Computed values

## Ba2O6PbSn (space group P4/mmm, no. 123)
vdW-DF-C09 results
conventional cell volume (10 atoms): 153.7 Å³

## Fe2Si2Zr (space group I4/mmm, no. 139)
rev-vdW-DF2 results
unit cell volume (10 atoms): 137.2 Å³

## TiVWMn (space group F-43m)
DFT-r2SCAN results
unit cell volume: 219.7 Å³
number of atoms in the cell: 16

## Bi2O8SrZr (space group C2/m, no. 12)
DFT-r2SCAN results
unit-cell volume: 347.4 Å³
number of atoms in the cell: 24

## BaO6Sb2 (space group P-31m, no. 162)
PET-OMat-S (machine-learned potential) results
volume of the conventional unit cell: 147.7 Å³
number of atoms in the cell: 9

## Al6As4GaP3 (space group R3m, no. 160)
PET-OMat-S (machine-learned potential) results
unit cell volume (hexagonal axes): 939.5 Å³
number of atoms in the cell: 42
volume per atom: 22.37 Å³

## thio-LISICON GeLi4S4
BLYP results
conventional cell volume (Z = 4): 716.0 Å³

## B6CaCr2 (space group Immm, no. 71)
DFT-HSE06 results
cell volume V: 161.9 Å³
number of atoms in the cell: 18

## ordered LiBr0.25Cl0.75 (space group Pm-3m, no. 221)
DFT-PBEsol results
conventional cell volume (8 atoms): 137.5 Å³

## Ba3Fe2MoO9 (space group P-3m1, no. 164)
r2SCAN+U results
cell volume V: 197.7 Å³
number of atoms in the cell: 15
volume per atom: 13.18 Å³

## Au2PdSn4 (space group R-3m, no. 166)
DFT-r2SCAN results
volume of the unit cell (hexagonal axes): 483.1 Å³
number of atoms in the cell: 21

## CoMnO6Sn2 (space group R3, no. 146)
MACE-MPA-0 (machine-learned potential) results
cell volume V (hexagonal axes, Z = 3): 366.2 Å³

## AuBiTe (space group Pca2_1, no. 29)
DFT-r2SCAN results
unit cell volume (Z = 4): 363.7 Å³

## B2Al3As4Sb (space group Imm2)
DFT-PBEsol results
unit cell volume (Z = 2): 400.7 Å³
volume per atom: 20.04 Å³

## IrTa (space group Pnma, no. 62)
DFT-PBE results
volume of the conventional unit cell (Z = 4): 131.7 Å³

## ordered Hg0.6Zn0.4Te (space group I-4m2, no. 119)
DFT-HSE06 results
cell volume (20 atoms): 653.7 Å³

## Fe4Ir7Ni (space group P-3m1, no. 164)
DFT-r2SCAN results
volume of the conventional unit cell: 160.7 Å³
number of atoms in the cell: 12

## B4Hf3Hg2 (space group P-3m1, no. 164)
DFT-r2SCAN results
unit cell volume (9 atoms): 123.0 Å³

## AsNb (space group I4_1md, no. 109)
DFT-PBEsol results
unit-cell volume: 137.2 Å³
number of atoms in the cell: 8

## GeIO6Rb (space group P312, no. 149)
DFT-r2SCAN results
conventional cell volume: 141.2 Å³
number of formula units Z: 1
volume per atom: 15.69 Å³

## GaIrSrZn (space group R3m, no. 160)
DFT-r2SCAN results
unit cell volume (hexagonal axes, Z = 3): 270.2 Å³

## Bi2Li2PbSr (space group P-3m1, no. 164)
DFT-HSE06 results
unit cell volume (Z = 1): 167.8 Å³

## CsAgH2I4 (space group I222)
r2SCAN+rVV10 results
volume of the unit cell (16 atoms): 566.7 Å³

## CRuTa (space group P-62m, no. 189)
DFT-PBEsol results
conventional cell volume: 103.9 Å³
number of formula units Z: 3